Q: What does non-SCC DFTB (tight binding) give for silicon dioxide (SiO2) (Ibam, no. 72)?
A: The cell volume V (Z = 12) is 466.0 Å³ and the volume per atom is 12.94 Å³.

Task: estimate the DFT-PBEsol result for MnFe5Ga4 (P4/mmm, no. 123).
Answer: conventional cell volume 113.9 Å³ and number of formula units Z 1

Task: estimate the mBEEF result for NaCl-type mercuric selenide.
Answer: volume of the unit cell (Z = 4) 188.9 Å³ and volume per atom 23.61 Å³

Q: What does DFT-r2SCAN give for PbIn2ZrO6 (R32)?
A: The conventional cell volume (hexagonal axes) is 407.4 Å³ and the number of atoms in the cell is 30.

Task: estimate the MACE-MPA-0 (machine-learned potential) result for Rb2KTaNb2O9 (P3m1, no. 156).
Answer: volume of the conventional unit cell (15 atoms) 209.4 Å³ and volume per atom 13.96 Å³

Q: What does DFT-r2SCAN give for half-Heusler YPdSb?
A: The cell volume (12 atoms) is 284.2 Å³.

Q: What does PET-OMat-S (machine-learned potential) give for La2Co4MgZn (Amm2, no. 38)?
A: The conventional cell volume (16 atoms) is 317.9 Å³.

Task: estimate the DFT-r2SCAN result for TcMn2 (Cmcm, no. 63).
Answer: cell volume V 167.9 Å³ and number of atoms in the cell 12

Task: estimate the EAM (force field) result for FeCu2Pt2Pd4 (Imm2, no. 44).
Answer: unit cell volume (18 atoms) 244.7 Å³ and volume per atom 13.60 Å³

Q: What does DFT-HSE06 give for Ca2TiO4 (Pbam, no. 55)?
A: The unit-cell volume is 169.0 Å³ and the number of atoms in the cell is 14.

Task: estimate the DFT-PBEsol result for Pd2Ni2GeSi (P-6m2).
Answer: unit cell volume 77.01 Å³, number of atoms in the cell 6 and volume per atom 12.83 Å³

Q: What does DFT (LDA) give for Ti2TaMo3 (Cmmm, no. 65)?
A: The cell volume V (Z = 2) is 183.9 Å³.